First-principles data

r2SCANh run on monoclinic Ca2SiSe2S2 (space group Cc, no. 9) (remark: doubtful: it includes the strain energy of another functional's geometry) finished: ΔE_mix vs. Ama2 Ca2SiS4 and Ama2 Ca2SiSe4 = -8.255 meV/atom